Computed values

Compound  Space group  Theory  Result  experiment
B-type Gd2O3  -  DFT-r2SCAN  average linear thermal expansivity at T = 300 K 8.3 10⁻⁶/K; average linear thermal expansion coefficient between 300 and 1000 K 9.3 10⁻⁶/K; mean linear CTE at 300 K (full QHA) 8.6 10⁻⁶/K; mean Gruneisen coefficient γ(300 K) 1.45; (∂P/∂T)_V at 300 K 3.5 MPa/K; relative volume increase due to zero-point motion 0.59 % of volume  linear thermal expansion coefficient 10.5 10⁻⁶/K (monoclinic, mean)
Ba2MoO5  #33  DFT-r2SCAN  average linear thermal expansivity at T = 300 K 15.6 10⁻⁶/K; mean Gruneisen coefficient γ(300 K) 1.31; (∂P/∂T)_V at 300 K 2.8 MPa/K; relative volume increase due to zero-point motion 0.50 % of volume; volume V at T = 300 K 15.72 A^3/atom; density ρ at T = 300 K 5.95 g/cm^3  -
413 MAX phase AlTi4N3  -  DFT-r2SCAN  average linear thermal expansivity at T = 300 K 7.2 10⁻⁶/K; average linear thermal expansion coefficient between 300 and 1000 K 8.7 10⁻⁶/K; mean linear CTE at 300 K (full QHA) 7.4 10⁻⁶/K; electronic component α_e of the coefficient of thermal expansion 0.1 10⁻⁶/K; mean Gruneisen coefficient γ(300 K) 1.59; (∂P/∂T)_V at 300 K 4.4 MPa/K  linear thermal expansion coefficient 9.7 10⁻⁶/K (dilatometry)
C12A7 electride (Ca6Al7O16)  -  DFT-r2SCAN  average linear thermal expansivity at T = 300 K 5.4 10⁻⁶/K; average linear thermal expansion coefficient between 300 and 1000 K 6.9 10⁻⁶/K; mean linear CTE at 300 K (full QHA) 5.5 10⁻⁶/K; mean Gruneisen coefficient γ(300 K) 0.82; (∂P/∂T)_V at 300 K 1.7 MPa/K; relative volume increase due to zero-point motion 0.75 % of volume  -